Sc48C24N in P-31m, ISPIN = 1 / DFT (r2SCAN) / density 3.17 g/cm³ / cohesive energy 5.78 eV/atom / states at Fermi level 0.787 per eV per atom